formula, symmetry, functional, result
In3Bi3Te5Se, "Cm, no. 8", HSE06, volume of the conventional unit cell 822.4 Å³; number of atoms in the cell 24
wurtz-stannite Ag2CdGeS4, -, HSE06, volume of the conventional unit cell 372.5 Å³; number of atoms in the cell 16; volume per atom 23.28 Å³
CdZn5S4Se2, P3m1, PBEsol+D3(BJ)+U, volume of the conventional unit cell (Z = 1) 237.7 Å³
slaked lime, "Pca21, no. 29", r²SCAN+D3, volume of the conventional unit cell (Z = 4) 186.6 Å³; volume per atom 9.330 Å³